First-principles data

Ti2VCu (space group P4/mmm) by r2SCAN => saturation magnetization 0.18 T, spin polarisation at the Fermi level -20 %